Computed values

At the r²SCAN+D3(BJ) level, WS3 (space group P4/ncc) shows a cell volume V of 382.7 Å³ and a number of formula units Z of 4.
According to DFT-r2SCAN, Sc2In2Ga3N7 (space group R3m) has a unit cell volume (hexagonal axes) of 456.8 Å³ and a number of atoms in the cell of 42.
According to r²SCAN+rVV10, HgIn2Te3Se (space group P212121) has a volume of the conventional unit cell of 941.6 Å³, a number of formula units Z of 4 and a volume per atom of 33.63 Å³.
According to DFT (LDA), Pb2HfSnO6 (space group Fm-3m) has a unit cell volume (Z = 4) of 540.1 Å³.
According to OFR2, LaAlS3 (space group R-3c) has a unit cell volume (hexagonal axes) of 601.7 Å³ and a number of atoms in the cell of 30.
According to DFT-r2SCAN, NaCrF4 (space group P21/c) has a volume of the conventional unit cell (12 atoms) of 148.9 Å³.
According to OFR2, MgScNS (space group P4/mmm) has a unit cell volume (Z = 1) of 56.49 Å³.
At the DFT (LDA) level, Sn2CGe (space group R3m) shows a volume of the unit cell (hexagonal axes, Z = 3) of 261.8 Å³.
According to DFT (LDA), MoRu2Cu (space group I4/mmm) has a unit cell volume of 105.8 Å³ and a number of formula units Z of 2.
At the PET-OMAD-S (machine-learned potential) level, pyrochlore In2Ge2O7 shows a unit cell volume (88 atoms) of 930.1 Å³.
At the DFT-PBEsol level, IrCoNi2Si4 (space group Pm) shows a unit-cell volume of 99.28 Å³ and a number of formula units Z of 1.
According to revPBE+D3(BJ), CaBi2 (space group Cmcm) has a cell volume (Z = 4) of 352.2 Å³.
At the PET-OMAD-S (machine-learned potential) level, PbSnSSe (space group R3m) shows a volume of the conventional unit cell (hexagonal axes, Z = 3) of 311.9 Å³ and a volume per atom of 25.99 Å³.
According to PET-OMAD-S (machine-learned potential), Be2TeS (space group P-4m2) has a cell volume V of 71.76 Å³ and a number of formula units Z of 1.
According to DFT-r2SCAN, Na2AsS3 (space group C2/m) has a cell volume V of 570.2 Å³ and a number of formula units Z of 4.
At the DFT-r2SCAN level, Hf2Mo (space group I4/mmm) shows a cell volume (Z = 2) of 119.3 Å³.
At the DFT-PBEsol level, ordered Hf0.75Ti0.25N (space group Pm-3m) shows a volume of the conventional unit cell of 87.79 Å³ and a number of atoms in the cell of 8.
At the rVV10 level, diamond cubic Sn shows a volume of the conventional unit cell (8 atoms) of 299.0 Å³.
According to DFT-r2SCAN, YRu3P2 (space group P6/mmm) has a volume of the conventional unit cell (6 atoms) of 92.88 Å³.
According to DFT-PBEsol, PbCaHf2O6 (space group P4/mmm) has a conventional cell volume (10 atoms) of 136.3 Å³.
According to DFT-PBEsol, Hf3MnPd12 (space group P4/mmm) has a cell volume V (Z = 1) of 243.5 Å³.
At the PBE+D3(BJ) level, InGaSe2 (space group P63mc) shows a unit cell volume of 215.3 Å³ and a number of formula units Z of 2.
At the PBE+U level, CsFeO2 (space group Cc) shows a conventional cell volume (32 atoms) of 609.6 Å³.
At the vdW-DF2 level, TiMo3 (space group P4/mmm) shows a unit cell volume of 66.87 Å³ and a number of atoms in the cell of 4.